Simulation summary

r2SCAN+rVV10 run on GeSbS (C2/m) finished: band centre from the Fermi level (filled shells, Sb 5p) = -2.44 eV, electrons per atom (filled shells, S 3p) = 4.5, band centre from the Fermi level (filled shells, S 3p) = -3.30 eV
r2SCAN run on Cu2InSe3 (Cc) finished: band centre from the Fermi level (filled shells, Se 4p) = -3.29 eV
r2SCAN+rVV10 run on K5Pb2S5 (C2/m) finished: band centre from the Fermi level (filled shells, S 3p) = -2.30 eV
r2SCAN+rVV10 run on RbSn4S8 (C2/m) finished: band centre from the Fermi level (filled shells, S 3p) = -3.86 eV
r2SCAN run on In2Ta2NbSe6 (R32) finished: band centre from the Fermi level (filled shells, Nb 4d) = -2.55 eV, electrons per atom (filled shells, Se 4p) = 4.4, band centre from the Fermi level (filled shells, Se 4p) = -3.61 eV
r2SCAN run on EuNi2Sb2 (I4/mmm) finished: band centre from the Fermi level (filled shells, Sb 5s) = -10.26 eV, electrons per atom (filled shells, Sb 5p) = 3.6, band centre from the Fermi level (filled shells, Sb 5p) = -3.85 eV
r2SCAN run on CrTa6C3S6 (C2/m) finished: band centre from the Fermi level (filled shells, S 3p) = -4.49 eV
r2SCAN run on LaNiRhAsP (P4/nmm) finished: band centre from the Fermi level (filled shells, Rh 4d) = -3.13 eV, electrons per atom (filled shells, As 4s) = 1.6, band centre from the Fermi level (filled shells, As 4s) = -11.56 eV, electrons per atom (filled shells, As 4p) = 3.5, band centre from the Fermi level (filled shells, As 4p) = -4.28 eV, electrons per atom (filled shells, P 3p) = 3.5